phonons at Γ and the response to a field (r²SCAN) run on Sb₂Zn in P4₁2₁2, tetragonal, temperature: 600, bands: hse06, carriers: electrons, doping: 19 finished: static permittivity, as AMSET was given it = 13.6, polar phonon's effective energy = 20 meV
phonons at Γ and the response to a field (r²SCAN) run on MgZnAsI in R-3m, temperature: 900, bands: hse06, carriers: electrons, doping: 19 finished: static permittivity, as AMSET was given it = 14.7, polar phonon's effective energy = 30 meV
phonons at Γ and the response to a field (r²SCAN+rVV10) run on Na2CuAs in Cmcm finished: static permittivity, as AMSET was given it = 14.7, polar phonon's effective energy = 23 meV
phonons at Γ and the response to a field (r²SCAN+rVV10) run on Hg₂Se₃TeZn₂ in C2, monoclinic finished: static permittivity, as AMSET was given it = 16.3, polar phonon's effective energy = 15 meV
phonons at Γ and the response to a field (r²SCAN+rVV10) run on CuSbTe₂ in Pnma, orthorhombic, temperature: 600, carriers: holes, doping: 19 finished: static permittivity, as AMSET was given it = 37.6, polar phonon's effective energy = 12 meV
phonons at Γ and the response to a field (r²SCAN) run on RbSb in P212121 finished: static permittivity, as AMSET was given it = 10.5, polar phonon's effective energy = 9 meV
phonons at Γ and the response to a field (r²SCAN) run on CuAuInAlTe4 in I-4, temperature: 600, bands: hse06, carriers: electrons, doping: 19 finished: static permittivity, as AMSET was given it = 14.7, polar phonon's effective energy = 15 meV